DFT results

Ir2HfSi [Cmcm] by r2SCAN → magnetic moment per atom 0.00 μB/atom
Pnma Ni2Ge(100) on P63/mmc Ru(10-11) by r2SCAN+rVV10 → work of separation W_sep 3.85 J/m2, shortest nearest-neighbour distance across the interface 2.36 angstrom, work function of Ni2Ge minus that of Ru -0.139 eV
orthorhombic Sn2Cl3Br [Cmcm, no. 63] by LDA → calculated smallest direct gap 2.592 eV
orthorhombic Ba2BeP2 [Ibam, no. 72], (100) slab by r2SCAN → surface energy γ 0.48 J/m2
MoGaGe [P3212], (2-1-11) surface by r2SCAN → surface energy γ 1.65 J/m2
fluorite-type CoSi2 [Fm-3m, no. 225], +2% biaxial strain in the (001) plane, other dimensions held by r2SCAN → density of states N(E) averaged over approximately EF ± 0.2 eV 0.341 states/eV per atom, mean carrier speed at the Fermi energy 7.557 10⁵ m/s, direction-averaged Drude plasma frequency 6.344 eV, ab-plane unscreened plasma frequency 6.395 eV, ħω_p,c 6.242 eV, product of resistivity and electron mean free path, averaged over directions 9.575 10⁻¹⁶ Ω m² [expt.: unstrained CoSi2 (Fm-3m): plasma energy = 5.8 eV (optical)]
cubic KMn2F6 [Fm-3m, no. 225] by r2SCAN+U → enthalpy of formation -2.94 eV per atom
Mg2Er on ZnO(000-1) by r2SCAN with HSE06 band edges (remark: this method failed its lab check; 4f levels left out) → φBp 2.65 eV